Computed values

orthorhombic YbInBr<sub>3</sub> (Cmcm, No. 63)
functional: HSE06
calculated energy gap: 2.36 eV

tetragonal Sr<sub>3</sub>Cr<sub>2</sub>O<sub>6</sub> (I4/mmm, No. 139), T/K = 600
functional: r2SCAN+U
phonon thermal conductivity (κ<sub>ph</sub>): 2.7 W m-1 K-1
phonon thermal conductivity of the isotopically pure crystal: 2.7 W m-1 K-1
lattice thermal conductivity at a grain size of 100 nm: 2.4 W m-1 K-1
thermal diffusivity due to phonons: 0.96 mm²/s
C<sub>V</sub>: 2.87 MJ/(m³ K)
heat-capacity-weighted anharmonic phonon linewidth as a percentage of frequency: 5.5

LaIrZn, (11-20)-cut slab, thickness ~11 Å, Ru replacing the outermost Ir atoms
functional: HSE06
calculated energy gap: 0.00 eV

Zn2Si2As3P (C2), Si on Zn's site
functional: r2SCAN with HSE06 band edges
E<sub>ZPL</sub> (hole capture, initial charge +1): 1.14 eV
Franck–Condon shift for hole capture at charge +1: 0.31 eV
average phonon energy for hole capture in charge state +1: 31 meV
Huang–Rhys factor S (lower bound, hole capture, q = +1): 9.9
classical activation energy for non-radiative capture of a hole by the defect with charge +1: 0.55 eV
vertical emission energy for radiative hole capture by the +1 state: 0.83 eV